a-Si₄₂.₈₆N₅₇.₁₄, native N interstitial (Nᵢ), average over sites
functional: HSE
remark: this method failed its lab check in oxides; a learned potential made the glass
transition level above valence band (+1/0): 0.86 eV
transition level below conduction band (+1/0): 3.35 eV
transition level above valence band (0/-1): 1.25 eV
transition level below conduction band (0/-1): 2.96 eV
transition level above valence band (-1/-2): 2.85 eV
transition level below conduction band (-1/-2): 1.36 eV

cubic NiMnSb(111) on rhombohedral KDyS₂(0001)
functional: r2SCAN+rVV10
shortest distance across: 3.68 Å
interface dipole: 2.04 eV

farringtonite Mg3(PO4)2 [P21/c], at 600 K
functional: r²SCAN
median free path (heat carriers): 11 nm
median speed (heat carriers): 3.6 km/s
median lifetime (heat carriers): 2.9 ps

AgAlO2 [Pna21]
functional: r²SCAN
electron density of states mass: 0.39 m_e
effective density of conduction states at 300 K: 6.1e+18 per cm³
distance to the next conduction band: 3.32 eV
hole mass: 3.3 m_e
hole density of states mass: 5.2 m_e
effective density of valence states at 300 K: 3e+20 per cm³

kieserite-type CoSeO₄·H₂O, T = 300 K
functional: r2SCAN+U
cubic forces at classical thermal displacements percent of harmonic: 17

a-B₅₂H₂₃N₁₅Si₁₀ (ρ = 2.345 g/cm³)
functional: r2SCAN+rVV10
remark: a learned potential made the glass; this method failed its lab check; its conductivities tend to be low
Allen-Feldman thermal conductivity at 300 K: 1.11 W/(m K)
thermal diffusivity at 300 K: 0.473 mm²/s

KLi₂SbS₄ [I-42m, #121]
functional: GGA-PBEsol
mean electron effective mass: 0.63 m_e

Ca₅Mg₂Zn [Pbam, #55]
functional: r²SCAN
width of hyperbolic range: 0.00 eV
mean interband ε2 from 800 to 2500 nm: 34